Simulation summary

1L-MoSSe (S side down) contacted by indium(101) by r2SCAN+rVV10 with HSE06 band edges (remark: this method failed a lab check: a barrier's change between two contacts, against spectra) -> Schottky barrier Φn 0.166 eV, Schottky barrier Φp 1.78 eV
film of fcc copper(111) on orthorhombic calcium chloride (100) by r2SCAN+rVV10 with HSE06 band edges (remark: this method failed a lab check: a barrier's change between two metals on one substrate) -> Schottky barrier Φn 3.18 eV, Schottky barrier Φp 3.86 eV
C in place of Si at the interface of PdSi(001) on Si(111), 1.3×10¹⁴ per cm² by HSE06 hybrid DFT (remark: another sort of site lies lower; an idealized interface; the same calculation in r2SCAN failed its lab check) -> n-type Schottky barrier height 0.71 eV, hole barrier height 0.44 eV
film of cubic dititanium carbide (100) on brownmillerite barium indate (100) by r2SCAN+rVV10 with HSE06 band edges (remark: this method failed a lab check: a barrier's change between two metals on one substrate) -> Schottky barrier Φn -0.65 eV, Schottky barrier Φp 2.83 eV
F-terminated diamond(111) with a ScPd overlayer by r2SCAN with HSE06 band edges (remark: this method failed its lab check) -> Schottky barrier Φn 0.80 eV, Schottky barrier Φp 4.50 eV
film of fcc gold(111) on hexagonal tungsten diselenide (0001) by r2SCAN+rVV10 with HSE06 band edges (remark: this method failed a lab check: a barrier's change between two metals on one substrate) -> Schottky barrier Φn 0.757 eV, Schottky barrier Φp 0.659 eV
AlGaN₂(000-1) with a dimolybdenum boride overlayer by r2SCAN with HSE06 band edges (remark: this method failed its lab check) -> Schottky barrier Φn 1.34 eV, Schottky barrier Φp 2.85 eV
film of fcc platinum(100) on tetragonal Sr₂ZnN₂(001) by r2SCAN+rVV10 with HSE06 band edges (remark: this method failed a lab check: a barrier's change between two metals on one substrate) -> Schottky barrier Φn 0.712 eV, Schottky barrier Φp 0.909 eV
film of cubic SrTl(110) on cubic calcium oxide (100) by r2SCAN+rVV10 with HSE06 band edges (remark: this method failed a lab check: a barrier's change between two metals on one substrate) -> Schottky barrier Φn 1.72 eV, Schottky barrier Φp 3.59 eV
film of CsCl-type NdHg(110) on cubic ScAuSn(110) by r2SCAN+rVV10 with HSE06 band edges (remark: this method failed a lab check: a barrier's change between two metals on one substrate; 4f levels left out) -> Schottky barrier Φn 0.30 eV, Schottky barrier Φp -0.15 eV
NiP3 on InAs(110) by r2SCAN with HSE06 band edges (remark: this method failed its lab check) -> Schottky barrier Φn -0.34 eV, Schottky barrier Φp 0.59 eV
film of cubic LaMg(100) on tetragonal barium titanate (100) by r2SCAN+rVV10 with HSE06 band edges (remark: this method failed a lab check: a barrier's change between two metals on one substrate) -> Schottky barrier Φn 0.0952 eV, Schottky barrier Φp 3.19 eV
film of orthorhombic Ru₅Si₃(110) on cubic germanium(110) by r2SCAN+rVV10 with HSE06 band edges (remark: this method failed a lab check: a barrier's change between two metals on one substrate) -> Schottky barrier Φn 0.648 eV, Schottky barrier Φp 0.0229 eV
P63/mmc TaS2(0001) on Pnna BiTaO4(010) by r2SCAN+rVV10 with HSE06 band edges (remark: this method failed a lab check: a barrier's change between two metals on one substrate) -> Schottky barrier Φn 3.59 eV, Schottky barrier Φp 0.624 eV
4H-SiC(000-1) with a NbGa₃ overlayer by r2SCAN with HSE06 band edges (remark: this method failed its lab check) -> Schottky barrier Φn 1.89 eV, Schottky barrier Φp 1.25 eV
4H-SiC covered by amorphous Zr₀.₇Si₀.₃O₁.₇₁N₀.₁₉ by r2SCAN with hybrid band edges (remark: a learned potential made the glass; this method failed a lab check: barrier for electrons) -> conduction band offset ΔEc (positive if lower in 4H-SiC) 0.722 eV
film of hexagonal PtSn(10-11) on β-TeO₃(11-20) by r2SCAN+rVV10 with HSE06 band edges (remark: this method failed a lab check: a barrier's change between two metals on one substrate) -> Schottky barrier Φn -0.235 eV, Schottky barrier Φp 3.38 eV
film of orthorhombic AuSn₄(001) on titanium dioxide (110) (P4₂/mnm) by r2SCAN+rVV10 with HSE06 band edges (remark: this method failed a lab check: a barrier's change between two metals on one substrate) -> Schottky barrier Φn 0.43 eV, Schottky barrier Φp 2.94 eV
film of hexagonal hafnium(0001) on rhombohedral Ba₂NF(10-14) by r2SCAN+rVV10 with HSE06 band edges (remark: this method failed a lab check: a barrier's change between two metals on one substrate) -> Schottky barrier Φn 0.16 eV, Schottky barrier Φp 1.68 eV
film of bcc molybdenum(100) on cubic indium oxide (100) by r2SCAN+rVV10 with HSE06 band edges (remark: this method failed a lab check: a barrier's change between two metals on one substrate) -> Schottky barrier Φn -0.52 eV, Schottky barrier Φp 3.12 eV
monolayer GaTe on As(0001) by r2SCAN+rVV10 with HSE06 band edges (remark: this method failed a lab check: a barrier's change between two contacts, against spectra) -> Schottky barrier Φn 0.677 eV, Schottky barrier Φp 1.445 eV
I4/mmm Pt2Si(100) on Fm-3m GeTe(100) by r2SCAN+rVV10 with HSE06 band edges (remark: this method failed a lab check: a barrier's change between two metals on one substrate) -> Schottky barrier Φn 0.47 eV, Schottky barrier Φp -0.19 eV
film of L12 VIr₃(100) on cubic strontium titanate (110), coincidence cell 3 by r2SCAN+rVV10 with HSE06 band edges (remark: this method failed a lab check: a barrier's change between two metals on one substrate) -> Schottky barrier Φn 0.263 eV, Schottky barrier Φp 3.07 eV
polar orthorhombic hafnia-type zirconia(110) with a gold(001) overlayer by r2SCAN+rVV10 with HSE06 band edges -> Schottky barrier Φn 2.80 eV; vs experiment: Au on ZrO2: Schottky barrier for electrons = 3.5 eV (ALD film on (100) Si, internal photoemission)